When electrons in In2Te2S [I41md] is calculated with HSE06 + spin-orbit coupling, the thermoelectric power at 300 K and a carrier density of 1e+18 cm⁻³ is -349 μV K⁻¹, the thermoelectric power at 300 K and a carrier density of 1e+19 cm⁻³ is -188 μV K⁻¹, the thermoelectric power at 300 K and a carrier density of 1e+20 cm⁻³ is -132 μV K⁻¹ and the thermoelectric power at 300 K and a carrier density of 1e+21 cm⁻³ is -51 μV K⁻¹.
When hole transport in Y₆UO₁₂ [R3̄] is calculated with r2SCAN + spin-orbit coupling (remark: The holes are so heavy that they may hop rather than move in bands, which the calculation assumes), the thermoelectric power at 300 K and a carrier density of 1e+18 cm⁻³ is 764 μV K⁻¹, the thermoelectric power at 300 K and a carrier density of 1e+19 cm⁻³ is 566 μV K⁻¹, the thermoelectric power at 300 K and a carrier density of 1e+20 cm⁻³ is 368 μV K⁻¹ and the thermoelectric power at 300 K and a carrier density of 1e+21 cm⁻³ is 175 μV K⁻¹.
When conduction-band electrons in MgCdTeSe [I2₁2₁2₁] is calculated with r2SCAN + spin-orbit coupling, the thermoelectric power at 300 K and a carrier density of 1e+18 cm⁻³ is -274 μV K⁻¹, the thermoelectric power at 300 K and a carrier density of 1e+19 cm⁻³ is -107 μV K⁻¹ and the thermoelectric power at 300 K and a carrier density of 1e+20 cm⁻³ is -29 μV K⁻¹.
When holes in YBiO3 [C2/m] is calculated with HSE06 + spin-orbit coupling, the thermoelectric power at 300 K and a carrier density of 1e+18 cm⁻³ is 652 μV K⁻¹, the thermoelectric power at 300 K and a carrier density of 1e+19 cm⁻³ is 454 μV K⁻¹, the thermoelectric power at 300 K and a carrier density of 1e+20 cm⁻³ is 258 μV K⁻¹ and the thermoelectric power at 300 K and a carrier density of 1e+21 cm⁻³ is 79 μV K⁻¹.